tetragonal Ba3BeN2Se [P4/mmm] / HISS+SOC / volume of the unit cell: 177.2 Å³ / number of atoms in the cell: 7 / volume per atom: 25.31 Å³
tetragonal SrCdW2O8 [I-4] / TPSS / unit cell volume: 331.8 Å³ / number of formula units Z: 2
Ca4Zn4AsP3H4 [Cm] / r²SCAN / unit cell volume (32 atoms): 542.5 Å³
rhombohedral NaNCO [R3m] / PET-MAD-S 1.6 (machine-learned potential) / cell volume (hexagonal axes, Z = 3): 167.4 Å³
hexagonal LaCo4Zn [P-6m2] / r²SCAN / unit cell volume: 89.52 Å³ / number of formula units Z: 1 / volume per atom: 14.92 Å³
tetragonal Mg2Mn2GeSi [P4mm] / r²SCAN / volume of the conventional unit cell: 102.8 Å³ / number of atoms in the cell: 6
tetragonal ordered Cs0.5Rb0.5F [P4/mmm] / PET-MAD-S 1.6+D3(BJ) (machine-learned potential) / volume of the conventional unit cell (4 atoms): 85.74 Å³
Ni3S2 [P3221] / r²SCAN / unit cell volume: 195.2 Å³ / number of atoms in the cell: 15
LiAlSe2 [R3m] / PBEsol / unit cell volume (hexagonal axes, Z = 3): 273.0 Å³ / volume per atom: 22.75 Å³
niobium tin carbide MAX phase / PBEsol / unit cell volume (Z = 2): 124.5 Å³
V3TaRu2 [P4/mmm] / r²SCAN / cell volume (6 atoms): 84.46 Å³ / volume per atom: 14.08 Å³
trigonal Sr3Sc2ZrO9 [P-3m1] / SevenNet-0 (machine-learned potential) / cell volume V (15 atoms): 215.7 Å³
cubic BaCa3Pt [Pm-3m] / r²SCAN / volume of the unit cell: 191.1 Å³ / number of atoms in the cell: 5
orthorhombic SrMgGe3 [Cmcm] / PBEsol / cell volume: 458.4 Å³ / number of formula units Z: 4 / volume per atom: 22.92 Å³
Bi [P63/mmc] / MACE-MPA-0 (machine-learned potential) / unit cell volume (2 atoms): 63.33 Å³
orthorhombic PtAu5Cu6 [Immm] / PBEsol / unit cell volume: 336.4 Å³ / number of atoms in the cell: 24
tetragonal LuScV2O8 [I-4m2] / CHGNet 0.3.0 (machine-learned potential) / cell volume V: 303.5 Å³ / number of formula units Z: 2 / volume per atom: 12.65 Å³
triclinic C16H13ClN2S [P-1] / r2SCAN+rVV10 / volume of the unit cell: 667.3 Å³ / number of atoms in the cell: 66
rhombohedral ZrMoN2 [R-3m] / PBEsol / conventional cell volume (hexagonal axes): 129.3 Å³ / number of formula units Z: 3
La4YS5 [I4/m] / r²SCAN / conventional cell volume (20 atoms): 492.8 Å³
rhombohedral ScInGaO2 [R-3m] / r²SCAN / conventional cell volume (hexagonal axes, Z = 6): 486.0 Å³
CsBaP [F-43m] / SCAN+rVV10 / unit cell volume: 493.7 Å³ / number of formula units Z: 4
rhombohedral Mg2GeSiO6 [R3] / PBE / unit cell volume (hexagonal axes, 30 atoms): 287.0 Å³
cubic W6PtAl [Pm-3] / EAM (force field) / cell volume: 133.7 Å³ / number of atoms in the cell: 8 / volume per atom: 16.71 Å³
rhombohedral InBiFe2O6 [R3] / RPBE / unit cell volume (hexagonal axes, 30 atoms): 378.7 Å³
orthorhombic W2Mn4Fe8Si4Bi5 [Cmmm] / r²SCAN / volume of the conventional unit cell (46 atoms): 764.1 Å³
rhombohedral ZrNb3WC5 [R3m] / PET-MAD-S 1.6 (machine-learned potential) / unit cell volume (hexagonal axes, 30 atoms): 342.2 Å³
orthorhombic Ti5Nb4P [Cmcm] / r²SCAN / unit cell volume: 676.0 Å³ / number of atoms in the cell: 40 / volume per atom: 16.90 Å³
α-cristobalite germanium dioxide / PBE / cell volume V (Z = 4): 188.7 Å³ / volume per atom: 15.73 Å³
Mg2WSe4 [Cm] / r2SCAN+rVV10 / cell volume (140 atoms): 3058 Å³ / volume per atom: 21.84 Å³
hexagonal ordered Mg0.75Hg0.25 [P6_3/mmc] / r²SCAN / volume of the unit cell (8 atoms): 165.3 Å³
monoclinic LiSr2SiO4F [P2_1/m] / r²SCAN / volume of the unit cell (18 atoms): 226.6 Å³ / volume per atom: 12.59 Å³